Computed values

compound; symmetry; functional; remark; result
Ag3TiF7; R3m; r²SCAN; signs depend on the cell's orientation; "Pockels tensor component r51 (electronic part) 0.21 pm/V; Pockels tensor component r22 (electronic part) 0.19 pm/V; Pockels tensor component r33 (electronic part) 0.96 pm/V; Pockels tensor component r13 (electronic part) 0.21 pm/V"
magnesium zinc oxide (Mg3ZnO4); P-43m, no. 215; r²SCAN; signs depend on the cell's orientation; Pockels tensor component r41 (electronic part) 0.70 pm/V